Calculated properties

DFT (r2SCAN) predicts that Zn_i in Zr5Ga2C3 (space group R-3m) has a Zn binding energy (one added atom) of 0.73 eV, a voltage for inserting one zinc atom of 0.37 V, a relaxation volume Ω_rel of an interstitial zinc atom of 6.8 Å³ and a change in total cell magnetisation on addition of one zinc atom of 0.00 μB.